Computed values

Calculations on HfVSi in P4/nmm with SevenNet-0 (machine-learned potential) yield a C44 of 62.01 GPa and a Poisson's ratio (Voigt–Reuss–Hill average) of 0.396.

With GGA-PBEsol, we obtain for Rb2In2PbSn in P4mm a C44 of 7.18 GPa, a Poisson's ratio (Voigt–Reuss–Hill average) of 0.286, a longitudinal sound speed in the polycrystalline material of 2.334 km s⁻¹, a transverse sound velocity vt of the polycrystalline aggregate of 1.278 km s⁻¹ and a Debye temperature (elastic) of 129.0 K.